DFT results

According to r²SCAN+rVV10 shifted to the HSE06 gap, triclinic C12H38B4N2O6 (P-1) has a refractive index in the long-wavelength limit of 1.56, an ε_inf of 2.43, an index of refraction at 589 nm of 1.57, a static electronic birefringence of 0.036, a birefringence (λ = 589 nm) of 0.037 and an Abbe number (ν_d) of 68.

According to r²SCAN shifted to the HSE06 gap+SOC, PbB4O7 (Pmn21) has a refractive index in the long-wavelength limit of 1.91, an ε_inf of 3.66, an index of refraction at 589 nm of 1.94, a static electronic birefringence of 0.005, a birefringence (λ = 589 nm) of 0.006 and an Abbe number (ν_d) of 45. In experiments on it, the refractive index is 1.915 (at 589 nm, lower of two listed indices).

According to r²SCAN+rVV10 shifted to the HSE06 gap, monoclinic Cl6Cs3K2Rb (C2/m) has a refractive index in the long-wavelength limit of 1.57, an ε_inf of 2.46, an index of refraction at 589 nm of 1.59, a static electronic birefringence of 0.002, a birefringence (λ = 589 nm) of 0.003 and an Abbe number (ν_d) of 49.

At the r²SCAN shifted to the HSE06 gap level, Cs4V2O3(SO4)4 (P-1) shows a refractive index in the long-wavelength limit of 1.68, an ε_inf of 2.83, an index of refraction at 589 nm of 1.72, a static electronic birefringence of 0.039, a birefringence (λ = 589 nm) of 0.043 and an Abbe number (ν_d) of 24.

At the r²SCAN+rVV10 shifted to the HSE06 gap level, rhombohedral CrNa4Sc3Te8 (R-3m) shows a refractive index in the long-wavelength limit of 2.95, an ε_inf of 8.70, an index of refraction at 589 nm of 3.39, a static electronic birefringence of 0.387, a birefringence (λ = 589 nm) of 0.620 and a direct absorption edge (α = 1 μm⁻¹) of 1.13 eV.

At the r²SCAN shifted to the HSE06 gap+SOC level, Sr3PbBr8 (C222) shows a refractive index in the long-wavelength limit of 1.80, an ε_inf of 3.23, an index of refraction at 589 nm of 1.85, a static electronic birefringence of 0.030, a birefringence (λ = 589 nm) of 0.034 and an Abbe number (ν_d) of 20.

According to r²SCAN shifted to the HSE06 gap, orthorhombic H6K4Ra (Cmcm) has a refractive index in the long-wavelength limit of 1.66, an ε_inf of 2.77, an index of refraction at 589 nm of 1.72, a static electronic birefringence of 0.032, a birefringence (λ = 589 nm) of 0.038 and an Abbe number (ν_d) of 17.

At the r²SCAN shifted to the HSE06 gap level, monoclinic Bi17O43P5Pb5 (Cm) shows a refractive index in the long-wavelength limit of 2.18, an ε_inf of 4.73, an index of refraction at 589 nm of 2.25, a static electronic birefringence of 0.021, a birefringence (λ = 589 nm) of 0.024 and an Abbe number (ν_d) of 22.